Simulation summary

crystal & space group & theory & effective mass of electrons [mₑ] \\
\hline
AgCaP & Pnma & r2SCAN & 0.26 \\